r²SCAN predicts that tetragonal LiLa₂Rh₄As₃ in P4̄m2 has an E_above_hull of 0.0 meV/atom, a cohesive energy of 5.01 eV/atom, an electronic density of states at the Fermi level N(EF) of 0.35 per eV per atom, a bare electronic specific heat coefficient γ of 8.2 mJ/(mol K²) and a mass per unit volume of 8.46 g/cc.
r²SCAN predicts that monoclinic Mo₂NiPt₈ in C2/m has an E_above_hull of 51 meV/atom, a cohesive energy of 5.79 eV/atom, an electronic density of states at the Fermi level N(EF) of 0.89 per eV per atom, a bare electronic specific heat coefficient γ of 23.1 mJ/(mol K²), a mass per unit volume of 18.33 g/cc and an E_form (SOC) of -0.205 eV/atom.
r²SCAN gives rhombohedral Ti₂AsN in R3m an E_above_hull of 107 meV/atom, a cohesive energy of 5.65 eV/atom, an electronic density of states at the Fermi level N(EF) of 0.16 per eV per atom, a bare electronic specific heat coefficient γ of 1.48 mJ/(mol K²) and a mass per unit volume of 5.98 g/cc.
r²SCAN predicts that orthorhombic PrFe₂Ga₈ in Pbam has an E_above_hull of 25 meV/atom, an electronic density of states at the Fermi level N(EF) of 0.23 per eV per atom, a bare electronic specific heat coefficient γ of 5.8 mJ/(mol K²), a mass per unit volume of 7.41 g/cc and a M_tot (excl. 4f) of 0.00 μB per formula unit.
r²SCAN predicts that rhombohedral Y₄Pt₂Ag in R3̄m has an E_above_hull of 55 meV/atom, a cohesive energy of 5.25 eV/atom, an electronic density of states at the Fermi level N(EF) of 0.66 per eV per atom, a bare electronic specific heat coefficient γ of 10.85 mJ/(mol K²), a mass per unit volume of 8.35 g/cc and an E_form (SOC) of -0.856 eV/atom.
r²SCAN gives cubic CaAu₄As in F4̄3m an E_above_hull of 166 meV/atom, a cohesive energy of 3.44 eV/atom, an electronic density of states at the Fermi level N(EF) of 0.40 per eV per atom, a bare electronic specific heat coefficient γ of 5.70 mJ/(mol K²), a mass per unit volume of 12.4 g/cc and an E_form (SOC) of -0.334 eV/atom.
r²SCAN gives hexagonal BaCu₂Sn in P6₃/mmc an E_above_hull of 138 meV/atom, a cohesive energy of 3.56 eV/atom, an electronic density of states at the Fermi level N(EF) of 0.36 per eV per atom, a bare electronic specific heat coefficient γ of 3.36 mJ/(mol K²), a mass per unit volume of 6.40 g/cc and an E_form (SOC) of -0.285 eV/atom.
r²SCAN gives tetragonal Ba₂Ag₅Ga₃ in P4̄m2 an E_above_hull of 24 meV/atom, a cohesive energy of 2.98 eV/atom, an electronic density of states at the Fermi level N(EF) of 0.39 per eV per atom, a bare electronic specific heat coefficient γ of 9.1 mJ/(mol K²) and a mass per unit volume of 7.18 g/cc.
r²SCAN gives orthorhombic Ti₁₁Ni₄Zn₉ in Cmmm an E_above_hull of 3 meV/atom, a cohesive energy of 3.80 eV/atom, an electronic density of states at the Fermi level N(EF) of 0.61 per eV per atom, a bare electronic specific heat coefficient γ of 34.8 mJ/(mol K²) and a mass per unit volume of 6.38 g/cc.
r²SCAN predicts that monoclinic Mg₂Ir₂Zn₃ in C2/m has an E_above_hull of 53 meV/atom, a cohesive energy of 3.47 eV/atom, an electronic density of states at the Fermi level N(EF) of 0.23 per eV per atom, a bare electronic specific heat coefficient γ of 3.85 mJ/(mol K²), a mass per unit volume of 10.18 g/cc and an E_form (SOC) of -0.304 eV/atom.
r²SCAN predicts that tetragonal SrAl₃Si in I4mm has an E_above_hull of 51 meV/atom, a cohesive energy of 3.71 eV/atom, an electronic density of states at the Fermi level N(EF) of 0.33 per eV per atom, a bare electronic specific heat coefficient γ of 3.90 mJ/(mol K²) and a mass per unit volume of 3.08 g/cc.
r²SCAN predicts that orthorhombic Pd₅Pt₂Cu in Immm has an E_above_hull of 0.0 meV/atom, a cohesive energy of 4.54 eV/atom, an electronic density of states at the Fermi level N(EF) of 1.54 per eV per atom, a bare electronic specific heat coefficient γ of 29.12 mJ/(mol K²), a mass per unit volume of 14 g/cc and an E_form (SOC) of -0.072 eV/atom.
r²SCAN gives orthorhombic CrRhP in Pnma an E_above_hull of 0.0 meV/atom, a cohesive energy of 4.79 eV/atom, an electronic density of states at the Fermi level N(EF) of 0.13 per eV per atom, a bare electronic specific heat coefficient γ of 0.93 mJ/(mol K²) and a mass per unit volume of 7.65 g/cc.
r²SCAN predicts that orthorhombic Tb₃Co₃Ga in Cmcm has an E_above_hull of 54 meV/atom, an electronic density of states at the Fermi level N(EF) of 0.55 per eV per atom, a bare electronic specific heat coefficient γ of 9.10 mJ/(mol K²), a mass per unit volume of 8.94 g/cc and a M_tot (excl. 4f) of 2.95 μB per formula unit.
r²SCAN predicts that tetragonal LaRhGe₂Si in I4mm has an E_above_hull of 13 meV/atom, a cohesive energy of 5.17 eV/atom, an electronic density of states at the Fermi level N(EF) of 0.33 per eV per atom, a bare electronic specific heat coefficient γ of 3.90 mJ/(mol K²) and a mass per unit volume of 7.18 g/cc.
r²SCAN predicts that cubic ScCo₃B in Pm3̄m has an E_above_hull of 97 meV/atom, a cohesive energy of 5.15 eV/atom, an electronic density of states at the Fermi level N(EF) of 0.31 per eV per atom, a bare electronic specific heat coefficient γ of 3.65 mJ/(mol K²) and a mass per unit volume of 6.77 g/cc.